DFT results

Li$_2$MnF$_4$ (space group Pc) by GGA-PBE => density 2.40 g/cm³, energy above competing phases 55 meV/atom, cohesive energy 4.31 eV/atom
Mg$_3$GaN$_3$ (space group R3m) by r²SCAN => density 3.62 g/cm³, energy above competing phases 49 meV/atom, cohesive energy 3.99 eV/atom
CsBiO2 (space group C2/c) by r²SCAN => density 6.32 g/cm³, energy above competing phases -16 meV/atom, cohesive energy 3.62 eV/atom
LiSr$_2$Cd (space group Fm$\bar{3}$m) by r²SCAN => density 3.52 g/cm³, energy above competing phases 11 meV/atom, cohesive energy 1.73 eV/atom, states at Fermi level 0.94 per eV per atom